DFT results

compound; space group; theory; result
ZnSrLi2F6; R3, #146; r²SCAN; "minimum lithium–fluorine bond distance d_min 1.89 Å; minimum zinc–fluorine bond distance d_min 2.02 Å; minimum strontium–fluorine bond distance d_min 2.37 Å"
KAlF4; P4/mmm; HSE06; calculated band gap Eg 9.3 eV